Computed values

We ran r2SCAN meta-GGA on LiP (space group #14) and found that its shear elastic modulus is 28.8 GPa, its elastic modulus is 70.4 GPa, its Poisson's ratio is 0.22, its crystallographic density Dx is 2.01 g/cm³, its K is 42.3 GPa and its AU is 0.13. In the lab, LiP (P21/c) shows a density of 2.022 g/cm³ (LiAs type, single crystal, X-ray density, X-ray diffraction).
We ran r²SCAN-L on La2FeZnO6 (space group #148) and found that its maximum atom-resolved spin moment is 1.701 Bohr magnetons.
We ran r²SCAN+U on KPb4V3O12 (space group #173) and found that its crystallographic density Dx is 6.10 g/cm³ and its energy relative to the most stable decomposition products is -18 meV atom⁻¹.
When C12H13NOS (space group P21) is calculated with r²SCAN+rVV10, the principal EFG component Vzz at the O site is -15.2 ×10²¹ V/m², the O quadrupolar asymmetry parameter ηQ is 0.04, the unsigned quadrupole coupling constant (QCC) of O is 9.43 MHz, the O NQR frequency ν_NQR (highest line) is 2.83 MHz, the principal EFG component Vzz at the N site is -5.60 ×10²¹ V/m² and the N quadrupolar asymmetry parameter ηQ is 0.13.
We ran PET-OMat-S (machine-learned potential) on Sc2SeS (space group #166) and found that its V/N is 19 A^3/atom.
We ran r²SCAN+rVV10 on NiPd4In (space group #65) (at 1.5 GPa) and found that its N(E) within ~0.2 eV of EF is 0.660 states/eV per atom, its spin polarisation of the electronic states near the Fermi level is -46.28 % and its maximum atom-resolved spin moment is 0.848 Bohr magnetons.
When MgPdAgIn (space group F-43m) is calculated with r2SCAN meta-GGA, the V/N is 18 A^3/atom.
When Mg4HfPd5 (space group #123) is calculated with r2SCAN meta-GGA, the unscreened free-carrier plasma energy ħω_p is 5.95 eV, the minimum unscreened plasma energy over polarizations is 5.87 eV, the lowest bulk plasmon energy is 13.02 eV, the −Re(ε)/Im(ε) at a wavelength of 633 nm is 0.95, the fraction of incident sunlight absorbed by an opaque specimen is 28 % and the VLT (10 nm film) is 43 %.
When the (0 1 1) surface plane of paraelectric Sn2P2S6 (terminated by SnS over 2 S) is calculated with r2SCAN meta-GGA, the surface energy per unit area is 0.1 J/m2.
When Li2SO4·H2O (space group #4) is calculated with PBE0, the ε∞ is 2.12.
We ran r2SCAN meta-GGA on Ti2V4Ga3C3 (space group #15) and found that its heat of formation is -0.7 eV per atom.
We ran r²SCAN+U on Na3Cr3TiO8 (space group #166) and found that its Curie–Weiss θ is -98 K.
We ran r2SCAN meta-GGA on Fe7Ga12Al12 (space group #200) and found that its crystallographic density Dx is 5.92 g/cm³, its energy relative to the most stable decomposition products is 59 meV atom⁻¹ and its atomisation energy per atom is 3.64 eV per atom.
When NiSiGe (space group #123) (2 + 2 superlattice) is calculated with HSE06 hybrid DFT, the N(E) within ~0.4 eV of EF is 0.245 states/eV per atom, the Voigt–Reuss–Hill shear modulus is 41.48 GPa, the E_Hill is 113.0 GPa, the polycrystalline Poisson's ratio ν (Hill average) is 0.362, the speed of sound (longitudinal, polycrystalline) is 5.548 km s⁻¹ and the polycrystalline transverse sound velocity is 2.578 km s⁻¹.
We ran r²SCAN+rVV10 with HSE06 band edges on cubic Bi12GeO20 (110) deposited on orthorhombic TlI (010) and found that its valence band discontinuity ΔEv (positive if higher in Bi12GeO20) is -1.46 eV.
When YAlSe3 (space group #6) is calculated with r²SCAN+rVV10, the effective mass of electrons is 0.54 mₑ.
When Hg6As2Br2Cl (space group #2) is calculated with r²SCAN+rVV10, the closest As–As contact distance is 2.46 angstrom, the nearest-neighbour Hg–As distance is 2.51 angstrom, the nearest-neighbour Hg–Br distance is 2.57 angstrom, the closest Hg–Hg contact distance is 2.79 angstrom and the nearest-neighbour Hg–Cl distance is 2.85 angstrom.
When Fe2Pt3 (space group #43) is calculated with MEAM (force field), the Voigt–Reuss–Hill shear modulus is 97.56 GPa, the E_Hill is 256.9 GPa, the polycrystalline Poisson's ratio ν (Hill average) is 0.317, the speed of sound (longitudinal, polycrystalline) is 4.649 km s⁻¹, the polycrystalline transverse sound velocity is 2.408 km s⁻¹ and the Debye temperature from elastic wave velocities is 334.9 K.
We ran MACE-MPA-0 (machine-learned potential) on Cd2Si3GeO10 (space group #2) (remark: without LO-TO splitting) and found that its highest optical phonon frequency at Γ is 949 cm^-1.
When RhPd12Ag3 (space group #123) is calculated with r²SCAN with spin–orbit coupling, the total spin magnetisation (μ₀M_spin) is 0.22 T.
When Cu2GaCrO4 (space group P-3m1) is calculated with r²SCAN+U, the separation of the two highest valence bands in the VBM spin channel is 0.00 eV.
We ran HSE06 hybrid DFT on YCuS2 (space group #62) and found that its calculated electronic band gap is 2.7 eV.
When cubic Nb3Ge (110) deposited on cubic Au (111), fit 2 is calculated with r²SCAN+rVV10, the W_sep is 3.86 J/m2, the shortest distance across the interface is 2.74 angstrom and the CPD is -1.58 eV.
We ran r²SCAN+rVV10 on KAg2SbBr6 (space group #146) and found that its mn* parallel to the (001) plane is 0.81 mₑ and its effective electron mass in the c direction is 2.8 mₑ.